compound  space group  case  functional  remark  result  observed
ZrSnO4  I-4m2  +1.6% biaxial strain in the (001) plane  PET-OMat-S (machine-learned potential)  without LO-TO splitting  ω_max(Γ) 638 cm-1  -
orthorhombic rubidium gold silicide Rb3AuSi4  Pmmn  -  HSE06 hybrid DFT  -  computed minimum direct band gap 1.56 eV; computed SOC-corrected band gap 1.22 eV; computed min. direct gap (incl. SOC) 1.48 eV  -
triclinic ordered In0.5Ga0.5Se0.875Te0.125  P1  -  r2SCAN+D3(BJ)  -  a-axis lattice constant 3.916 Å; lattice parameter b 6.783 Å; cell length c 17.18 Å  -
Cu2(AsO4)Cl  P21/m  -  r2SCAN meta-GGA  -  splitting between the top valence band and the next same-spin band 0.00 eV  -
beta-Si3N4  -  C_N-Mg_Si associate  HSE06 hybrid DFT  C_N–Mg_Si can rearrange into a lower defect  E(-/2-) - E_VBM 2.72 eV; E_CBM - E(-/2-) 3.06 eV; E(2-/3-) - E_VBM 3.40 eV; E_CBM - E(2-/3-) 2.38 eV  -
orthorhombic intermetallic Sr3Al11  Immm  -  r2SCAN meta-GGA  -  unscreened Drude plasma frequency ħω_p 4.43 eV; smallest eigenvalue of the unscreened plasma frequency tensor 3.75 eV; lowest bulk plasmon energy 13.05 eV; −ε_1/ε_2 at 633 nm 0.14; solar absorptance of an opaque sample 33 %; VLT (10 nm film) 15 %  -
TlAgNpS3  Cmcm  -  r2SCAN meta-GGA  -  average volume of thallium atoms by Bader partitioning 30.2 Å^3; average volume of silver atoms by Bader partitioning 19.2 Å^3; average volume of neptunium atoms by Bader partitioning 19.1 Å^3; average volume of sulfur atoms by Bader partitioning 27.2 Å^3  -
rhombohedral magnesium vanadium sulfide Mg3V2S8  R-3m  -  HSE06 hybrid DFT  -  formation enthalpy -0.84 eV/atom  -
V6Mn5Ga  Immm  -  r2SCAN meta-GGA  -  atomic volume 13.6 Å^3/atom  -
monoclinic As2Se3  C2/m  -  r2SCAN+SOC  The undoped crystal's own electrons and holes change the coefficient by 10 μV/K or more up to 10¹⁸ per cm³ at 600 K and up to 10¹⁹ at 900 K, and the second set's often at heavier doping and lower temperature too. Those values, of which some even have their sign reversed, hang on the gap, and on giving electrons and holes the same relaxation time. r2SCAN usually makes a gap too narrow. HSE06 gives these bands a gap of 1.03 eV  S (undoped, 600 K) -342 μV K⁻¹; S (undoped, 900 K) -244 μV K⁻¹  -
half-Heusler YPdBi  F-43m  Y vacancy, in the growth that favours it most  r2SCAN with HSE06 band edges  -  formation energy (charge 0, Fermi level at VBM) 1.21 eV; formation energy (charge -1, Fermi level at VBM) 1.22 eV; formation energy (charge -2, Fermi level at VBM) 1.25 eV; formation energy (charge -3, Fermi level at VBM) 1.33 eV  -
orthorhombic intermetallic NiSn4  Ccce  nonmagnetic calculation  r2SCAN+rVV10  -  D_calc 7.91 g/cm^3; atomization energy per atom 3.80 eV/atom; electronic density of states at the Fermi level N(E_F) 0.43 per eV per atom  -
hexagonal intermetallic CaCu2In3  P6/mmm  -  r2SCAN meta-GGA  -  free-carrier plasma frequency 5.81 eV; rms electron group velocity at E_F 10.2 ×10⁵ m/s; electrical resistivity times electron MFP 15.4 ×10⁻¹⁶ Ω m²; ω_p,min 5.67 eV; ħω_p (max) 5.88 eV; resistivity scaling figure of merit ρλ for the best axis 15.3 ×10⁻¹⁶ Ω m²  -
La2PdCu  Amm2  (100) surface, ending in LaCu over LaPd and, on the other side, ending in LaPd over LaCu  r2SCAN meta-GGA  -  avg. surface energy γ_s 0.95 J/m2; directionally averaged mean tensile surface stress f 1.0 N/m  -
reedmergnerite (NaSi3BO8)  -  electron carriers  HSE06+SOC  -  maximum S²σ/τ at 300 K 3.0 ×10¹⁰ W/(m K² s); maximum S²σ/τ at 600 K 8.3 ×10¹⁰ W/(m K² s); maximum S²σ/τ at 900 K 15 ×10¹⁰ W/(m K² s)  -
cubic TaCrSrBaO6  F-43m  at a pressure of 8 GPa  HSE12  not the ground state; without LO-TO splitting  ω_max(Γ) 908 cm-1  -
trigonal Y2SiCl2  P-3m1  -  r2SCAN+rVV10  -  vibrational free energy at 50 K 32 meV per atom; vibrational free energy at 100 K 29 meV per atom; vibrational free energy at 200 K 11 meV per atom; vibrational free energy at 298 K -17 meV per atom; vibrational free energy at 600 K -147 meV per atom; vibrational free energy at 1000 K -378 meV per atom  -
triclinic Ca2Li2Si5O13  P-1  -  r2SCAN meta-GGA  -  electron density-of-states effective mass 0.53 m0; conduction-band effective DOS at 300 K 9.8e+18 per cm³; gap to the next-higher conduction band 1.10 eV; effective mass of holes 30 m0; hole DOS effective mass 14 m0; valence-band effective DOS at 300 K 1.3e+21 per cm³  -
baddeleyite-type HfO2  -  Ba_Hf-F_O associate  HSE06 hybrid DFT  the host may rearrange around Ba_Hf–F_O(+1)  net spin moment at charge +1 0 μB  -
monoclinic silver platinum molybdenum telluride Ag2PtMoTe6  P21/m  -  r2SCAN+rVV10  -  atomic volume 26.3 Å^3/atom  -
hexagonal hafnium manganese germanide HfMn6Ge6  P6/mmm  (0001) surface plane  RPBE  -  γ_surf 1.35 J/m2  -
monoclinic ScKSiSe2S2  P21  -  r2SCAN meta-GGA  -  atomic volume 25.0 Å^3/atom  -
SbTaO4  Cmc21  -  GGA-PBEsol  -  lowest zone-center optical phonon frequency (negative if imaginary) 50.92 cm-1; ⟨ε_∞⟩ 5.774; directionally averaged long-wavelength refractive index 2.403  SbTaO4 (stibiotantalite, Pna21): refractive index 2.45 (at 589 nm, greatest principal value)
tetragonal intermetallic FeNi8  I4/mmm  -  r2SCAN meta-GGA  -  elastic stiffness C11 393 GPa; elastic stiffness C12 88.5 GPa; elastic stiffness C13 176 GPa; elastic stiffness C33 307 GPa; elastic stiffness C44 151 GPa; elastic stiffness C66 65.9 GPa  -